First-principles data

Q: What does r²SCAN+rVV10 give for BaEuAg2As2 (P-3m1)?
A: The saturation magnetization is 0.54 T and the spin polarization at the Fermi level is 95 %.

Task: estimate the DFT (r2SCAN) result for Zn5Ca (P6/mmm, no. 191).
Answer: r2SCAN electron-phonon resistivity at 300 K in the lowest-resistivity direction, including any SOC correction 9.38 micro-ohm cm

Q: What does r²SCAN+rVV10 give for a-Te-Ge-Se-Sb (28 at.% Ge, 27 at.% Se and 16 at.% Sb, balance Te) (remark: a learned potential made the glass)?
A: The average Ge Born effective charge Z* is 2.24 e, the average Sb Born effective charge Z* is 2.76 e, the average Se Born effective charge Z* is -2.10 e and the average Te Born effective charge Z* is -1.67 e.

Q: What does DFT (PBEsol) give for InCuMgTeS2 (Cm, no. 8)?
A: The heat of formation is -0.7 eV per atom.